crystal; space group; system; functional; remark; result
scandium niobate (ScNbO4); #88; -; mBEEF; -; hole mass (harmonic mean over directions) 1.952 m_e
Sr7Hf(BO3)6; #148; point defect V_B, in the growth that favours it most; r²SCAN with HSE06 band edges; further charges may be stable; formation energy with Fermi level in mid gap 2.60 eV